Computed values

crystal; symmetry; method; result
MnFe(PO₄)₂; Pmn2₁, orthorhombic; r²SCAN+U shifted to the HSE06 gap; "refractive index at long wavelengths 1.85; electronic permittivity 3.43; refractive index at 589 nm 1.92; birefringence at long wavelengths 0.087; birefringence at 589 nm 0.107; Abbe number 15"
lithium neptunium molybdenum oxide Li₂NpMo₂O₁₀; P1̄, triclinic; r²SCAN shifted to the HSE06 gap; "refractive index at long wavelengths 1.86; electronic permittivity 3.46; refractive index at 589 nm 1.89; birefringence at long wavelengths 0.062; birefringence at 589 nm 0.066; Abbe number 36"
TiNF; Pmmn, orthorhombic; r²SCAN+rVV10 shifted to the HSE06 gap; "refractive index at long wavelengths 2.66; electronic permittivity 7.09; refractive index at 589 nm 2.86; birefringence at long wavelengths 0.917; birefringence at 589 nm 1.364; onset of direct absorption at 1 per μm 1.71 eV"
K2Mn3Cl8; C2/m; r²SCAN+U+rVV10 shifted to the HSE06 gap; "refractive index at long wavelengths 1.68; electronic permittivity 2.83; refractive index at 589 nm 1.71; birefringence at long wavelengths 0.012; birefringence at 589 nm 0.014; Abbe number 43"